We ran MACE-MPA-0+D3(BJ) (machine-learned potential) on Cu$_{4}$SrBa$_{3}$O$_{6}$ (No. 1) and found that its cell volume (14 atoms) is 285.8 Å³.
We ran DFT-HSE06 on Sn4S2SeTe (C2/m) and found that its cell volume is 431.4 Å³, its number of formula units Z is 2 and its volume per atom is 26.97 Å³.
When Cr$_{2}$FeSe$_{4}$ (No. 12) is calculated with MACE-MPA-0 (machine-learned potential), the cell volume is 268.3 Å³ and the number of atoms in the cell is 14.
When La$_{3}$AsO (No. 221) is calculated with r²SCAN+rVV10, the cell volume is 118.7 Å³, the number of atoms in the cell is 5 and the volume per atom is 23.74 Å³.
When AlInSc$_{4}$BN$_{7}$ (No. 8) is calculated with PET-OMAD-S (machine-learned potential), the cell volume is 301.8 Å³ and the number of formula units Z is 2.
We ran vdW-DF-C09 on L12 Ir$_{3}$V and found that its cell volume (4 atoms) is 54.90 Å³.
We ran DFT-r2SCAN on Lu$_{2}$ScLaS$_{6}$ (No. 31) and found that its cell volume is 457.7 Å³ and its number of formula units Z is 2.
We ran DFT (LDA) on chalcopyrite lithium selenoindate and found that its cell volume is 397.6 Å³ and its number of atoms in the cell is 16.